monoclinic Ca2Pt2Zn3Ga (Cm) / r²SCAN / density of states at the Fermi level 0.44 per eV per atom
orthorhombic Ba2MgSbAs (Cmc21), calculated at 600 K / r²SCAN+rVV10 / κL along a in a single 100 nm grain 0.73 W/m-K / phonon thermal conductivity in the b direction inside one 100 nm grain 0.41 W/m-K / c-axis lattice thermal conductivity of a single 100 nm grain 0.61 W/m-K